Simulation summary

compound & space group & theory & remark & result & experiment \\
\hline
Sr2Zn2Sb2O & P63/mmc & PBEsol & doubtful & direction-averaged lattice contribution to the thermal conductivity at room temperature 3.453 W m⁻¹ K⁻¹; κ_lat ⊥ c at room temperature 3.734 W m⁻¹ K⁻¹; lattice thermal conductivity parallel to c (300 K) 2.890 W m⁻¹ K⁻¹; orientation-averaged phonon thermal conductivity at room temperature for isotopically pure material 3.481 W m⁻¹ K⁻¹ & - \\
wurtzite HgSe & P6_3mc & PBEsol & doubtful: two programs disagree under PBEsol & direction-averaged lattice contribution to the thermal conductivity at room temperature 1.070 W m⁻¹ K⁻¹; κ_lat ⊥ c at room temperature 0.993 W m⁻¹ K⁻¹; orientation-averaged phonon thermal conductivity at room temperature for isotopically pure material 1.072 W m⁻¹ K⁻¹ & HgSe (F-43m): thermal conductivity = 1 W/(m K) (300 K) \\